Simulation summary

## In3O4 in Fd-3m
derived from r2SCAN and from the RPA on formation and cohesion (on r2SCAN's orbitals) results
RPA formation energy minus that of the density functional: 0.007 eV per atom